Within BEEF-vdW, silicon dioxide (SiO2) (space group P2_12_12_1, orthorhombic) (+2% biaxial (010) strain at constant perpendicular cell length) is found to have a hole mass (harmonic mean over directions) of 1.834 m_e.
Within LDA, Zn5Se4Te (space group R3m) is found to have a hole mass (harmonic mean over directions) of 0.234 m_e.
Within HLE16, KAgHgS2 (space group C2/m, monoclinic) (remark: doubtful) is found to have a hole mass (harmonic mean over directions) of 0.744 m_e.
MgIn2TiO6 (space group R3, rhombohedral) was studied in r²SCAN, where its hole mass (harmonic mean over directions) equals 2.327 m_e.
Within OFR2, Ga2CS (space group I-42d) is found to have a hole mass (harmonic mean over directions) of 0.326 m_e.
Within LDA, Al2SeS (space group R3m) is found to have a hole mass (harmonic mean over directions) of 0.465 m_e.
Within PBEsol, KRbLi2I4 (space group Amm2) is found to have a hole mass (harmonic mean over directions) of 0.888 m_e and a highest zone-centre vibration of the computed cell of 321.1 cm⁻¹.
Within revTPSS, SbTlF6 (space group R-3, rhombohedral) (remark: doubtful) is found to have a hole mass (harmonic mean over directions) of 8.252 m_e.
MgNaAgSnS4 (space group I-4, tetragonal) was studied in PBEsol (remark: doubtful), where its hole mass (harmonic mean over directions) equals 0.754 m_e.
Within PBEsol, Cs4NaLi3Se4 (space group I-42m) is found to have a hole mass (harmonic mean over directions) of 0.974 m_e, a shear modulus (Hill average) of 11.75 GPa, a Young's modulus (Hill average) of 29.59 GPa, a highest zone-centre vibration of the computed cell of 322.6 cm⁻¹, an energy of mixing from CsNaSe and CsLiSe in the P4/nmm structure of 11.15 meV/atom and a Poisson's ratio (Hill average) of 0.259.
Within r2SCAN+D4, Zn3InAlSe6 (space group R3, rhombohedral) is found to have a hole mass (harmonic mean over directions) of 0.518 m_e.
Within r2SCAN+rVV10, an ultrathin sheet of SnGeSb4Te8 (space group C2/m, monoclinic) (layer count 1) is found to have a hole mass (harmonic mean over directions) of 0.377 m_e.
CsRbO2 (space group C2/c) was studied in LAK, where its hole mass (harmonic mean over directions) equals 4.183 m_e.
Al3P2As (space group Imm2, orthorhombic) was studied in r²SCAN, where its hole mass (harmonic mean over directions) equals 0.368 m_e.
Within PBEsol, BaSr3Cl8 (space group Pm-3m, cubic) is found to have a hole mass (harmonic mean over directions) of 1.041 m_e, a shear modulus (Hill average) of 14.10 GPa, a Young's modulus (Hill average) of 37.53 GPa, a highest zone-centre vibration of the computed cell of 207.8 cm⁻¹, an energy of mixing from SrCl2 and BaCl2 in the Fm-3m structure of 5.461 meV/atom and a Poisson's ratio (Hill average) of 0.331.
Al2CF2 (space group R-3m) was studied in rev-vdW-DF2 (remark: doubtful), where its hole mass (harmonic mean over directions) equals 0.566 m_e.
Within GFN1-xTB (tight binding), B8P6SbAs (space group Amm2) (-3.6% uniaxial strain along [001], other dimensions held) is found to have a hole mass (harmonic mean over directions) of 0.228 m_e, an energy relative to the unstrained cell of 14.91 meV/atom and a uniaxial stress, positive in tension of -10.71 GPa.
Within MS-B86bl, Pb3SeO4I2 (space group Amm2, orthorhombic) is found to have a hole mass (harmonic mean over directions) of 0.836 m_e.
Ba4As2HBr (space group R-3m, rhombohedral) was studied in PBEsol (remark: doubtful), where its hole mass (harmonic mean over directions) equals 1.521 m_e.
SrAlSiP3 (space group P21) was studied in BLYP, where its hole mass (harmonic mean over directions) equals 0.668 m_e.
RuAg2SOF4 (space group Cm) was studied in r2SCAN+rVV10 (remark: doubtful), where its hole mass (harmonic mean over directions) equals 0.887 m_e.
Within LAK, NaLaRuH6 (space group F-43m) is found to have a hole mass (harmonic mean over directions) of 3.373 m_e.
In5Br4I (space group C2/m, monoclinic) (+3.6% shear deformation between [001] and [010]) was studied in PBEsol (remark: doubtful), where its hole mass (harmonic mean over directions) equals 0.212 m_e.
CaZnSbH (space group R-3m) was studied in N12, where its hole mass (harmonic mean over directions) equals 0.162 m_e.
Within r2SCAN+D3(BJ)-ATM, Cs2OsO2Cl4 (space group C2/m) (remark: doubtful) is found to have a hole mass (harmonic mean over directions) of 4.260 m_e.
Within r²SCAN, CsMgTlTe2 (space group C2/m) is found to have a hole mass (harmonic mean over directions) of 3.266 m_e.
NaLiSc2S4 (space group P3m1, trigonal) ((0001) in-plane biaxial strain of -3%) was studied in PBEsol, where its hole mass (harmonic mean over directions) equals 0.463 m_e, its energy relative to the unstrained cell equals 16.52 meV/atom and its mean in-plane stress, positive in tension equals -4.848 GPa.
Mg2SnGeO6 (space group R3, rhombohedral) was studied in BLYP, where its hole mass (harmonic mean over directions) equals 2.034 m_e, its shear modulus (Hill average) equals 73.59 GPa, its Young's modulus (Hill average) equals 186.3 GPa, its highest zone-centre vibration of the computed cell equals 606.8 cm⁻¹, its energy of mixing from MgGeO3 and MgSnO3 in the R-3 structure equals 10.86 meV/atom and its Poisson's ratio (Hill average) equals 0.266.
TlAu2PO4 (space group I-42m, tetragonal) was studied in BLYP, where its hole mass (harmonic mean over directions) equals 1.103 m_e.
C8H5ClN4 (space group P-1, triclinic) was studied in r2SCAN+D3(BJ), where its hole mass (harmonic mean over directions) equals 2.071 m_e.
Within r²SCAN, MgCd2ZnTe4 (space group R3m) (-2.25% biaxial strain in the (0001) plane, other dimensions held) is found to have a hole mass (harmonic mean over directions) of 0.340 m_e, an energy relative to the unstrained cell of 11.13 meV/atom and a mean in-plane stress, positive in tension of -2.368 GPa.
Within r²SCAN, SrLuCuS2Se (space group Cmcm, orthorhombic) is found to have a hole mass (harmonic mean over directions) of 0.617 m_e.